compound & symmetry & functional & refractive index extrapolated to infinite wavelength & ion-clamped dielectric constant & n at 589 nm & optical birefringence (λ → ∞) & optical birefringence at 589 nm & Abbe number V$_d$ \\
\hline
CaGa2Se4 & I422 & r2SCAN+rVV10 shifted to the HSE06 gap & 2.52 & 6.36 & 2.68 & 0.217 & 0.261 & 13 \\